1. RhBr3 in C2/m: rVV10 conventional cell volume (16 atoms) 425.0 Å³
2. cubic ordered Al$_{0.75}$In$_{0.25}$N in No. 221: DFT (PBEsol) unit-cell volume 76.89 Å³, number of atoms in the cell 8
3. orthorhombic Sc$_{7}$Ga$_{2}$Te$_{2}$ in No. 44: r2SCAN+rVV10 unit cell volume 495.9 Å³, number of formula units Z 2
4. Ir6Pt in C2/m: r2SCAN meta-GGA cell volume V (Z = 2) 200.9 Å³
5. Ho3Ru6Co2B6 in Fmmm: DFT (PBE) unit cell volume 873.8 Å³, number of atoms in the cell 68
6. monoclinic Ba$_{6}$ZnN$_{2}$ in No. 12: r2SCAN+rVV10 conventional cell volume 749.2 Å³, number of formula units Z 2, volume per atom 41.62 Å³
7. tetragonal Th$_{4}$AsP$_{3}$Te$_{4}$ in No. 121: DFT (PBEsol) unit cell volume (24 atoms) 614.8 Å³, volume per atom 25.62 Å³
8. monoclinic hafnium diselenide in No. 14: MACE-MPA-0 (machine-learned potential) unit cell volume 275.5 Å³, number of atoms in the cell 12, volume per atom 22.96 Å³
9. triclinic mercury(II) metavanadate in No. 2: r2SCAN+rVV10 cell volume 115.9 Å³, number of atoms in the cell 9
10. NbRuIrCu in Pmmm: DFT-LDA unit cell volume 54.92 Å³, number of atoms in the cell 4
11. orthorhombic Ba$_{2}$Cu$_{2}$S$_{3}$O in No. 69: SevenNet-0 (machine-learned potential) volume of the unit cell (Z = 4) 721.1 Å³
12. tetragonal PtRuGeSi in No. 99: PET-OMat-S (machine-learned potential) unit-cell volume 59.32 Å³, number of formula units Z 1, volume per atom 14.83 Å³
13. tetragonal Cs$_{2}$CuFeO$_{4}$ in No. 82: r2SCAN+U cell volume 289.3 Å³, number of atoms in the cell 16
14. monoclinic Ca$_{3}$La$_{3}$AsP$_{2}$S$_{3}$ in No. 8: HISS cell volume V 628.8 Å³, number of atoms in the cell 24
15. cubic copper monosulfide in No. 216: DFT (PBEsol) cell volume V 134.9 Å³, number of atoms in the cell 8
16. orthorhombic Y$_{2}$Fe$_{2}$AlSb in No. 38: r2SCAN meta-GGA (remark: doubtful) cell volume 250.0 Å³, number of atoms in the cell 12